r2SCAN+U gives cubic Ba2YMnO6 in Fm-3m a magnetic polarization J of 0.33 T and a spin polarization P at the Fermi energy of -100 %.